Within MACE-MPA-0 (machine-learned potential), hexagonal IrCo3 (P-6m2) is found to have a unit cell volume of 48.42 Å³ and a number of atoms in the cell of 4.

tetragonal CsLiCoF4 (P4/mmm) was studied in GGA-PBE (remark: not the ground state), where its unit cell volume (7 atoms) equals 118.7 Å³.

Within r2SCAN+rVV10, Sr(OH)I (Pnma) is found to have a unit cell volume of 347.0 Å³, a number of formula units Z of 4 and a volume per atom of 21.69 Å³.

Within GFN1-xTB (tight binding), tetragonal palladium (I4/mmm) is found to have a unit cell volume (2 atoms) of 31.62 Å³.

Within GGA-PBE, SrZrO2Se (P4/mmm) is found to have a volume of the conventional unit cell (5 atoms) of 97.03 Å³ and a volume per atom of 19.41 Å³.

Within GGA-PBEsol, orthorhombic TaTiRu6 (Pmm2) is found to have a unit cell volume (8 atoms) of 112.9 Å³.

Within GGA-PBEsol, monoclinic Co8As3P (Pm) is found to have a cell volume (12 atoms) of 133.6 Å³.

Within LDA, trigonal Cu2PbSnTe5 (P3m1) is found to have a cell volume V (Z = 1) of 227.6 Å³.

Rh2ZnPdBi8 (Pmmm) was studied in r2SCAN+D3(BJ)-ATM, where its cell volume V equals 308.5 Å³ and its number of atoms in the cell equals 12.

Within MACE-MPA-0 (machine-learned potential), rhombohedral LaTlS2 (R-3m) is found to have a unit cell volume (hexagonal axes) of 358.9 Å³ and a number of formula units Z of 3.

monoclinic NiAuSn6Bi2 (C2) was studied in MACE-MPA-0 (machine-learned potential), where its cell volume V equals 518.9 Å³ and its number of formula units Z equals 2.

Within r²SCAN, hexagonal NaHgPb (P-6m2) is found to have a unit cell volume (Z = 1) of 82.50 Å³.

Na4ZnAs2 (R-3m) was studied in GGA-PBEsol, where its cell volume V (hexagonal axes) equals 559.1 Å³, its number of formula units Z equals 3 and its volume per atom equals 26.62 Å³.

tetragonal Zr2RuIn (P4/mmm) was studied in WC, where its unit-cell volume (4 atoms) equals 77.78 Å³.

triclinic Mg8Hg3ZnSe12 (P1) was studied in HSEsol, where its unit-cell volume (Z = 1) equals 626.9 Å³.

Within r²SCAN, MoRu3Si2 (P4/mmm) is found to have a cell volume V of 78.32 Å³, a number of atoms in the cell of 6 and a volume per atom of 13.05 Å³.